First-principles data

formula, space group, theory, result
CaHfN2, "P4/nmm, no. 129", r2SCAN meta-GGA, density 6.519 g/cm³; mean NN distance 2.110 Å; a 3.932 Å; c 8.127 Å; mean Ca-site bond distance (CN = 5) 2.691 Å
sulvanite-type Cu3VSe4, -, r2SCAN meta-GGA, density 5.32 g/cm³; energy relative to the most stable decomposition products -124 meV/atom; cohesive energy 3.88 eV/atom